Computed values

crystal	symmetry	functional	result
Pt2CuAl	Cmmm	TM	volume 14 Å³/atom
Ni12SrSi6	R-3m	DFT-r2SCAN	plasma frequency 2.85 eV; rms Fermi velocity 2.71 ×10⁵ m/s; resistivity times mean free path 17.7 ×10⁻¹⁶ Ω m²; lowest plasma frequency 2.69 eV; highest plasma frequency 3.16 eV; resistivity times mean free path along best axis 15.1 ×10⁻¹⁶ Ω m²
LiGd4CuO8	Cmmm	DFT-r2SCAN	distance to the next valence band of its spin 0.19 eV
CrY2N3	Immm	DFT-r2SCAN	largest spin moment within a sphere 1.91 μB